Calculated properties

Formula	Symmetry	Method	Result
InHfS2	R-3m, rhombohedral	PBEsol	unit cell volume (hexagonal axes, Z = 3) 279.6 Å³; volume per atom 23.30 Å³
Sn3SrS4	P4/mmm, tetragonal	r²SCAN+rVV10	cell volume 200.4 Å³; number of atoms in the cell 8; volume per atom 25.05 Å³
AlAu5Mn	P4/mmm, tetragonal	PBEsol	cell volume V 120.0 Å³; number of atoms in the cell 7
tetragonal silver mercuric iodide	-	r²SCAN+D4	volume of the unit cell (Z = 2) 518.7 Å³
FeCoNi	I4mm	MACE-MPA-0 (machine-learned potential)	unit cell volume (Z = 2) 67.70 Å³
Pd3MoTe2Se6	P1, triclinic	r²SCAN	unit cell volume (Z = 1) 267.8 Å³
SbAlPAs	R3m, rhombohedral	rev-vdW-DF2	cell volume (hexagonal axes, Z = 3) 292.6 Å³; volume per atom 24.39 Å³
SrPtZnAl2	I4mm	r²SCAN-L	cell volume V 202.8 Å³; number of atoms in the cell 10
Al3Cu3Ni	R3m, rhombohedral	PET-OMat-S (machine-learned potential)	volume of the unit cell (hexagonal axes, Z = 3) 273.8 Å³
SnInAlSrO6	R3, rhombohedral	HSE06	unit cell volume (hexagonal axes) 363.9 Å³; number of formula units Z 3; volume per atom 12.13 Å³
SnHfSi4Ge6	C222, orthorhombic	LDA	unit cell volume (Z = 2) 555.4 Å³
CuAuCaSi2	I-4m2, tetragonal	SCAN	unit cell volume (Z = 2) 172.2 Å³
Zn2MgCa3N2P2	Pm, monoclinic	PET-OMat-S (machine-learned potential)	cell volume V (Z = 1) 179.1 Å³; volume per atom 17.91 Å³
InAgAu4	C2/m, monoclinic	PBEsol	volume of the conventional unit cell (12 atoms) 210.3 Å³; volume per atom 17.52 Å³
Hg5ZnP2BiAs	Amm2, orthorhombic	PET-MAD-S 1.6 (machine-learned potential)	cell volume V (20 atoms) 534.8 Å³
PdB2O4	C2/c	r²SCAN	volume of the unit cell 245.9 Å³; number of formula units Z 4; volume per atom 8.784 Å³
Sn3Lu5O	I4/mcm, tetragonal	r²SCAN+rVV10	unit cell volume (36 atoms) 844.6 Å³
Fe2Co4AlZn	P4/nmm	SevenNet-l3i5 (machine-learned potential)	volume of the unit cell (Z = 2) 188.2 Å³; volume per atom 11.76 Å³
Ge5C3	I-42m, tetragonal	optB88-vdW	unit cell volume 241.0 Å³; number of atoms in the cell 16
AlGa2P3	I-4m2, tetragonal	PBEsol	volume of the unit cell 242.6 Å³; number of formula units Z 2
Hf2MgO5	Cmcm, orthorhombic	r²SCAN	unit-cell volume 423.6 Å³; number of formula units Z 4
Al2In3P3Sb2	Cm	PBE	volume of the conventional unit cell (20 atoms) 559.0 Å³
TiHf2SiO8	P2/m, monoclinic	r²SCAN	cell volume 129.1 Å³; number of atoms in the cell 12
CuSrSbF	P4/nmm, tetragonal	PBEsol	unit cell volume 160.5 Å³; number of formula units Z 2
Mn5O10H2	Cm, monoclinic	r²SCAN+U	volume of the unit cell 302.9 Å³; number of formula units Z 2
Ta2AgTe4	Pm, monoclinic	r²SCAN+rVV10	unit cell volume 179.6 Å³; number of formula units Z 1
HgLiCsTe2	I-4m2, tetragonal	r²SCAN+rVV10	cell volume V 331.5 Å³; number of formula units Z 2; volume per atom 33.15 Å³
GdYScSbO7	Imma	r²SCAN	unit cell volume (44 atoms) 560.6 Å³
Ga12IrCo3	Amm2, orthorhombic	revPBE	cell volume V (32 atoms) 543.8 Å³
V2TiN	P4/nmm, tetragonal	PBEsol	cell volume V 91.05 Å³; number of atoms in the cell 8; volume per atom 11.38 Å³
Heusler MnRu2Si	Fm-3m, cubic	r²SCAN+D4	volume of the conventional unit cell (16 atoms) 202.1 Å³
Al5Co6Ti	Cmmm, orthorhombic	PBEsol	conventional cell volume (Z = 2) 275.3 Å³